compound  space group  system  method  remark  result  experimental value
Mg-Pt-Cu compound Mg₃PtCu₂  P3̄m1  -  r2SCAN meta-GGA  -  convex hull distance ΔE_hull 61 meV per atom; cohesive energy of the solid 3.47 eV atom⁻¹; density of states at the Fermi level 0.31 per eV per atom; unrenormalised electronic heat capacity coefficient 4.38 mJ/(mol K²); mass density 7.15 g/cm³; ΔE_f with SOC -0.358 eV atom⁻¹  -
lanthanum silicide (LaSi₅)  Immm  -  r2SCAN meta-GGA  -  convex hull distance ΔE_hull 220 meV per atom; cohesive energy of the solid 4.68 eV atom⁻¹; density of states at the Fermi level 0.44 per eV per atom; unrenormalised electronic heat capacity coefficient 6.30 mJ/(mol K²); mass density 4.13 g/cm³  -
La₄BiTeS₂  Imma  -  r2SCAN+rVV10  -  convex hull distance ΔE_hull 45 meV per atom; cohesive energy of the solid 5.50 eV atom⁻¹; density of states at the Fermi level 0.50 per eV per atom; unrenormalised electronic heat capacity coefficient 9.52 mJ/(mol K²); mass density 6.64 g/cm³; ΔE_f with SOC -1.983 eV atom⁻¹  -
Pd-Al compound PdAl₃  P2₁/m  -  r2SCAN meta-GGA  -  convex hull distance ΔE_hull 46 meV per atom; cohesive energy of the solid 4.18 eV atom⁻¹; density of states at the Fermi level 0.28 per eV per atom; unrenormalised electronic heat capacity coefficient 2.60 mJ/(mol K²); mass density 4.98 g/cm³  PdAl3 (phase not stated): density 4.583 g/cm³ (X-ray)
α-gadolinium(III) sulfide (Gd2S3)  -  -  r2SCAN meta-GGA  -  C_V at 50 K 33.5 J/(mol K); C_V at 100 K 74.0 J/(mol K); C_V at 200 K 106.5 J/(mol K); C_V at 298 K 116.0 J/(mol K); C_V at 600 K 122.5 J/(mol K); C_V at 1000 K 124.0 J/(mol K)  -
full-Heusler Co₂FeAl  -  -  r2SCAN meta-GGA  -  C_V at 50 K 8.0 J/(mol K); C_V at 100 K 38.8 J/(mol K); C_V at 200 K 75.2 J/(mol K); C_V at 298 K 87.2 J/(mol K); C_V at 600 K 96.4 J/(mol K); C_V at 1000 K 98.4 J/(mol K)  -
YFe6Zn6  Immm  -  r2SCAN meta-GGA  -  convex hull distance ΔE_hull 146 meV per atom; cohesive energy of the solid 3.18 eV atom⁻¹; density of states at the Fermi level 0.63 per eV per atom; unrenormalised electronic heat capacity coefficient 19.4 mJ/(mol K²); mass density 7.31 g/cm³  -
Ca-Ni-Ga compound Ca₂NiGa  R3m  -  r2SCAN+rVV10  -  convex hull distance ΔE_hull 48 meV per atom; cohesive energy of the solid 3.41 eV atom⁻¹; density of states at the Fermi level 0.79 per eV per atom; unrenormalised electronic heat capacity coefficient 7.40 mJ/(mol K²); mass density 3.23 g/cm³  -
iridium cobalt platinum silicide (IrCo₂PtSi₄)  Pmmm  -  PBEsol+DMFT  -  electronic specific heat coefficient C_el/T 26.160 mJ/(mol K²)  -
manganese oxide (Mn₃O₅)  P1̄  -  r2SCAN+U  -  convex hull distance ΔE_hull 38 meV per atom; density of states at the Fermi level 0.24 per eV per atom; unrenormalised electronic heat capacity coefficient 4.56 mJ/(mol K²); mass density 4.91 g/cm³  -
Ta-Au-Zn compound TaAu₄Zn₅  P4/mmm  -  r2SCAN meta-GGA  -  convex hull distance ΔE_hull 46 meV per atom; cohesive energy of the solid 3.07 eV atom⁻¹; density of states at the Fermi level 0.28 per eV per atom; unrenormalised electronic heat capacity coefficient 6.6 mJ/(mol K²); mass density 13.75 g/cm³; ΔE_f with SOC -0.176 eV atom⁻¹  -
Pd-Cu-Zn compound PdCu₂Zn₆  P6̄2m  -  r2SCAN meta-GGA  -  convex hull distance ΔE_hull 82 meV per atom; cohesive energy of the solid 2.46 eV atom⁻¹; density of states at the Fermi level 0.29 per eV per atom; unrenormalised electronic heat capacity coefficient 6.21 mJ/(mol K²); mass density 8.57 g/cm³  -
PtAu14In  Amm2  -  r2SCAN meta-GGA  -  convex hull distance ΔE_hull 32 meV per atom; cohesive energy of the solid 3.55 eV atom⁻¹; density of states at the Fermi level 0.29 per eV per atom; unrenormalised electronic heat capacity coefficient 10.9 mJ/(mol K²); mass density 18.13 g/cm³; ΔE_f with SOC -0.044 eV atom⁻¹  -
iron gallium silicide (Fe₂GaSi)  P4/mmm  -  PBEsol+DMFT  -  electronic specific heat coefficient C_el/T 13.292 mJ/(mol K²)  -
barium manganese aluminum telluride (Ba₂MnAlTe₅)  Cmc2₁  -  r2SCAN+rVV10  -  convex hull distance ΔE_hull 74 meV per atom; cohesive energy of the solid 3.87 eV atom⁻¹; density of states at the Fermi level 0.22 per eV per atom; unrenormalised electronic heat capacity coefficient 4.59 mJ/(mol K²); mass density 5.37 g/cm³; ΔE_f with SOC -1.179 eV atom⁻¹  -
amorphous Hf76Ta17Zr7 oxide  -  -  r2SCAN+rVV10  a learned potential made the glass  S_vib at T = 300 K 2.42 k_B per atom; zero-point energy per atom 68.7 meV per atom  -
YScSi2O7  P2/c  -  r2SCAN, harmonic  -  ω_upper/ω_lower of the lowest phonon gap (r2SCAN, 1 if none) 1.03; r2SCAN ZPE 86.2 meV per atom; S_vib(298 K, r2SCAN) 173 J/(mol K)  -
SrGeS2  Pm  -  r2SCAN meta-GGA  -  lattice vibrational entropy at 50 K 14.8 J/(mol K); lattice vibrational entropy at 100 K 47.2 J/(mol K); lattice vibrational entropy at 200 K 100.0 J/(mol K); lattice vibrational entropy at 298 K 136.0 J/(mol K); lattice vibrational entropy at 600 K 203.2 J/(mol K); lattice vibrational entropy at 1000 K 254.0 J/(mol K)  -
Sr-Bi compound Sr₂Bi₃  Pnna  -  r2SCAN+rVV10  -  convex hull distance ΔE_hull 0.0 meV per atom; cohesive energy of the solid 3.16 eV atom⁻¹; density of states at the Fermi level 0.26 per eV per atom; unrenormalised electronic heat capacity coefficient 3.10 mJ/(mol K²); mass density 7.60 g/cm³; ΔE_f with SOC -0.850 eV atom⁻¹  -
yttrium rhodium phosphide (YRh₄P₃)  P4/mmm  in the unit cell of CaRh₄P₃  PBEsol+DMFT  -  electronic specific heat coefficient C_el/T 9.416 mJ/(mol K²)  -
Ba₂Pd₄Ge₃As  P4̄m2  -  r2SCAN meta-GGA  -  convex hull distance ΔE_hull 65 meV per atom; cohesive energy of the solid 4.21 eV atom⁻¹; density of states at the Fermi level 0.48 per eV per atom; unrenormalised electronic heat capacity coefficient 11.3 mJ/(mol K²); mass density 7.78 g/cm³  -
strontium magnesium germanide (Sr₂Mg₆Ge₃)  P6̄2m  -  r2SCAN meta-GGA  -  convex hull distance ΔE_hull 61 meV per atom; cohesive energy of the solid 2.70 eV atom⁻¹; density of states at the Fermi level 0.29 per eV per atom; unrenormalised electronic heat capacity coefficient 7.6 mJ/(mol K²); mass density 3.28 g/cm³  -
zirconium platinum hydride (ZrPtH)  P4/nmm  -  r2SCAN meta-GGA  -  convex hull distance ΔE_hull 0.0 meV per atom; cohesive energy of the solid 5.48 eV atom⁻¹; density of states at the Fermi level 0.30 per eV per atom; unrenormalised electronic heat capacity coefficient 2.13 mJ/(mol K²); mass density 11.93 g/cm³; ΔE_f with SOC -0.894 eV atom⁻¹  -
ordered PdAl₀.₇₅In₁.₂₅  P4̄3m  -  r2SCAN meta-GGA  -  mean coefficient of linear thermal expansion at T = 300 K 12.51 10⁻⁶/K; thermodynamic Grüneisen parameter γ_th at 300 K 1.893; isobaric heat capacity C_p at T = 300 K 73.98 J/(mol K); standard entropy at 298.15 K 114.36 J/(mol K)  -
Ta-Nb-W compound Ta₃Nb₆W  P2₁/m  -  r2SCAN meta-GGA  -  convex hull distance ΔE_hull 20 meV per atom; cohesive energy of the solid 7.05 eV atom⁻¹; density of states at the Fermi level 1.17 per eV per atom; unrenormalised electronic heat capacity coefficient 27.6 mJ/(mol K²); mass density 11.99 g/cm³; ΔE_f with SOC -0.003 eV atom⁻¹  -
La4Bi3As  Cmmm  -  r2SCAN+rVV10  -  convex hull distance ΔE_hull 29 meV per atom; cohesive energy of the solid 4.86 eV atom⁻¹; density of states at the Fermi level 0.08 per eV per atom; unrenormalised electronic heat capacity coefficient 1.52 mJ/(mol K²); mass density 7.55 g/cm³; ΔE_f with SOC -1.405 eV atom⁻¹  -
La₂LuNiAl₃Ge₂  Amm2  -  PBEsol+DMFT  -  electronic specific heat coefficient C_el/T 10.710 mJ/(mol K²)  -
Hf-Rh-Pd-Al compound HfRhPdAl  F4̄3m  -  r2SCAN meta-GGA  -  convex hull distance ΔE_hull 39 meV per atom; cohesive energy of the solid 5.80 eV atom⁻¹; density of states at the Fermi level 0.56 per eV per atom; unrenormalised electronic heat capacity coefficient 5.28 mJ/(mol K²); mass density 10.87 g/cm³; ΔE_f with SOC -0.927 eV atom⁻¹  -
Ni-Hg compound Ni₅Hg  Cmmm  -  PBEsol+DMFT  -  electronic specific heat coefficient C_el/T 86.76 mJ/(mol K²)  -
strontium palladium telluride (SrPd₄Te₂)  P4₂/mnm  -  r2SCAN meta-GGA  -  convex hull distance ΔE_hull 47 meV per atom; cohesive energy of the solid 3.95 eV atom⁻¹; density of states at the Fermi level 0.49 per eV per atom; unrenormalised electronic heat capacity coefficient 8.05 mJ/(mol K²); mass density 8.89 g/cm³; ΔE_f with SOC -0.693 eV atom⁻¹  -
Ba-Zn-Bi compound Ba₄ZnBi₄  P4₂/nmc  -  r2SCAN+rVV10  -  convex hull distance ΔE_hull 93 meV per atom; cohesive energy of the solid 3.23 eV atom⁻¹; density of states at the Fermi level 0.77 per eV per atom; unrenormalised electronic heat capacity coefficient 16.29 mJ/(mol K²); mass density 6.55 g/cm³; ΔE_f with SOC -0.966 eV atom⁻¹  -
Mg-Pd-Ga compound Mg₂Pd₈Ga  C2/m  -  r2SCAN meta-GGA  -  convex hull distance ΔE_hull 39 meV per atom; cohesive energy of the solid 4.04 eV atom⁻¹; density of states at the Fermi level 0.30 per eV per atom; unrenormalised electronic heat capacity coefficient 7.9 mJ/(mol K²); mass density 9.70 g/cm³  -